DFT results

1. Sr2Si5N8 (Pmn21): r2SCAN meta-GGA vib. entropy (50 K) 14 J/(mol K), vib. entropy (100 K) 50 J/(mol K), vib. entropy (200 K) 134 J/(mol K), vib. entropy (298 K) 212 J/(mol K), vib. entropy (600 K) 405 J/(mol K), vib. entropy (1000 K) 578 J/(mol K)
2. MnCrVSi (F-43m): PBEsol+DMFT Sommerfeld parameter γ 17.908 mJ/(mol K²)
3. Na2HPO4 (P21/c): r2SCAN meta-GGA C_V,m at 50 K 24.8 J/(mol K), C_V,m at 100 K 62.4 J/(mol K), C_V,m at 200 K 104.0 J/(mol K), C_V,m at 298 K 128.0 J/(mol K), C_V,m at 600 K 165.6 J/(mol K), C_V,m at 1000 K 182.4 J/(mol K) [measured: Na2HPO4 (P21/m): heat capacity = 32.34 cal/(mol K) (298.15 K, adiabatic calorimetry)]
4. metacinnabar (HgS): r²SCAN+rVV10 formation energy relative to the convex hull 42 meV atom⁻¹, E_coh per atom 2.11 eV per atom, DOS(E_F) 0.004 per eV per atom, band-structure Sommerfeld coefficient γ_band 0.018 mJ/(mol K²), ρ_calc 7.54 g/cm^3, E_form (SOC) -0.211 eV per atom [measured: cohesive energy = 95 kcal/mol (four-coordinate structure), density = 7.73 g/cm³ (cubic, black, 293 K), formation enthalpy = -53.6 kJ/mol (metacinnabar, 298.15 K)]